Crystal & Space group & Theory & Remark & Result \\
\hline
Bi2MgSe4 & R-3m & r2SCAN+SOC & The undoped crystal's own electrons and holes change the coefficient by 10 μV/K or more up to 10¹⁸ per cm³ at 600 K and up to 10¹⁹ at 900 K, and the second set's often at heavier doping and lower temperature too. Those values, of which some even have their sign reversed, hang on the gap, and on giving electrons and holes the same relaxation time. r2SCAN usually makes a gap too narrow. HSE06 gives these bands a gap of 0.51 eV & undoped Seebeck coefficient with scattering by density of states (300 K) -482 μV/K; undoped Seebeck coefficient with scattering by density of states (600 K) -275 μV/K; undoped Seebeck coefficient with scattering by density of states (900 K) -195 μV/K \\
Bi2O2Se3Sr2 & C2/m & HSE06+SOC & - & undoped Seebeck coefficient with scattering by density of states (600 K) 741 μV/K; undoped Seebeck coefficient with scattering by density of states (900 K) 454 μV/K \\
In2Te6Zn3 & R3 & r2SCAN+SOC & The undoped crystal's own electrons and holes change the coefficient by 10 μV/K or more up to 10¹⁸ per cm³ at 900 K, and the second set's often at heavier doping and lower temperature too. Those values hang on the gap, and on giving electrons and holes the same relaxation time. r2SCAN usually makes a gap too narrow. HSE06 gives these bands a gap of 1.25 eV & undoped Seebeck coefficient with scattering by density of states (600 K) -798 μV/K; undoped Seebeck coefficient with scattering by density of states (900 K) -519 μV/K \\
rock-salt lanthanum phosphide & - & HSE06+SOC & - & undoped Seebeck coefficient with scattering by density of states (300 K) -129 μV/K; undoped Seebeck coefficient with scattering by density of states (600 K) -104 μV/K; undoped Seebeck coefficient with scattering by density of states (900 K) -95 μV/K \\
AuI3Rb & C2/m & HSE06+SOC & - & undoped Seebeck coefficient with scattering by density of states (600 K) -468 μV/K; undoped Seebeck coefficient with scattering by density of states (900 K) -376 μV/K \\
C20H12FeN8Pt & P-1 & r2SCAN+SOC & - & undoped Seebeck coefficient with scattering by density of states (900 K) 878 μV/K \\
RuSbS & P21/c & r2SCAN+SOC & The undoped crystal's own electrons and holes change the coefficient by 10 μV/K or more up to 10¹⁹ per cm³ at 900 K, and the second set's often at heavier doping and lower temperature too. Those values hang on the gap, and on giving electrons and holes the same relaxation time. r2SCAN usually makes a gap too narrow. HSE06 gives these bands a gap of 1.49 eV & undoped Seebeck coefficient with scattering by density of states (600 K) 108 μV/K; undoped Seebeck coefficient with scattering by density of states (900 K) 36 μV/K \\
AlGeP & P3m1 & HSE06+SOC & - & undoped Seebeck coefficient with scattering by density of states (600 K) 509 μV/K; undoped Seebeck coefficient with scattering by density of states (900 K) 287 μV/K \\
ordered CdTe0.25Se0.75 & Pmm2 & r2SCAN+SOC & The undoped crystal's own electrons and holes change the coefficient by 10 μV/K or more up to 10¹⁸ per cm³ at 900 K, and the second set's often at heavier doping and lower temperature too. Those values hang on the gap, and on giving electrons and holes the same relaxation time. r2SCAN usually makes a gap too narrow. HSE06 gives these bands a gap of 1.16 eV & undoped Seebeck coefficient with scattering by density of states (600 K) -638 μV/K; undoped Seebeck coefficient with scattering by density of states (900 K) -421 μV/K \\
AgS3Ta & Cmcm & r2SCAN+SOC & The undoped crystal's own electrons and holes change the coefficient by 10 μV/K or more up to 10¹⁹ per cm³ at 300 K, up to 10²⁰ at 600 K and up to 10²⁰ at 900 K, and the second set's often at heavier doping and lower temperature too. Those values hang on the gap, and on giving electrons and holes the same relaxation time. r2SCAN usually makes a gap too narrow. HSE06 gives these bands a gap of 0.41 eV & undoped Seebeck coefficient with scattering by density of states (300 K) 2 μV/K; undoped Seebeck coefficient with scattering by density of states (600 K) 14 μV/K; undoped Seebeck coefficient with scattering by density of states (900 K) 21 μV/K \\